MgTaVO6 [Cm]; DFT-PBEsol; cell volume: 209.3 Å³; number of formula units Z: 2
VRh2Cu [Pmmn]; DFT (r2SCAN); cell volume: 103.4 Å³; number of atoms in the cell: 8
Cs3RbAu4O4 [Imm2]; MACE-MPA-0 (machine-learned potential); cell volume: 666.2 Å³; number of formula units Z: 2; volume per atom: 27.76 Å³
CaZn9Co2 [P6/mmm]; PET-OMat-S (machine-learned potential) (remark: doubtful: it relaxed to a cell whose proportions differ from the given one's by over 8%); cell volume (Z = 1): 191.1 Å³
Sr2InSbN4 [C2/m]; DFT-PBE; cell volume: 238.7 Å³; number of formula units Z: 2
Na2CaSnCl6 [R3]; r2SCAN+rVV10; cell volume (hexagonal axes, Z = 3): 793.3 Å³
ScInN2 [P4/mmm]; DFT-PBE; cell volume (4 atoms): 49.36 Å³
Zn2Ge2AsP3 [C2]; PET-OMat-S (machine-learned potential); cell volume: 339.0 Å³; number of formula units Z: 2
K4Na4Tl3InAl4F24 [P-42m]; r2SCAN+rVV10; cell volume (Z = 1): 540.4 Å³
Sb8Te9 [R-3m]; r2SCAN+rVV10; cell volume (hexagonal axes): 1660 Å³; number of atoms in the cell: 51
Cd2ZnSSe2 [I-4m2]; DFT-PBE; cell volume: 316.1 Å³; number of atoms in the cell: 12
SnZn2Sb2Te6 [R3m]; rev-vdW-DF2; cell volume (hexagonal axes, Z = 3): 1048 Å³